Calculated properties

NbV3O8 in Cm by Boltzmann equation in r²SCAN+U (remark: without scattering by spins) => ratio of the best direction's lattice thermal conductivity to the worst's at 300 K by the Boltzmann equation in r2SCAN+U 1.65, lattice thermal conductivity in its worst direction at 300 K by the Boltzmann equation in r2SCAN+U 5.22 W/(m K), mean lattice thermal conductivity in r2SCAN+U at 300 K 6.48 W/(m K)
α-MnMoO4-type CrVO4 in C2/m by Boltzmann equation in r²SCAN+U (remark: without scattering by spins) => ratio of the best direction's lattice thermal conductivity to the worst's at 300 K by the Boltzmann equation in r2SCAN+U 1.25, lattice thermal conductivity in its worst direction at 300 K by the Boltzmann equation in r2SCAN+U 8.28 W/(m K), mean lattice thermal conductivity in r2SCAN+U at 300 K 9.28 W/(m K)